Simulation summary

- tetragonal BaP2 in I41/amd: HSE06 hybrid DFT (remark: doubtful) density of states N(E) averaged over approximately EF ± 0.2 eV 0.223 states/eV per atom
- Cd2Si2As3P in C2, (100) surface, ending in half a plane of As over CdSi, from the bulk band edges: HSE06 hybrid DFT surface electron affinity χ 3.91 eV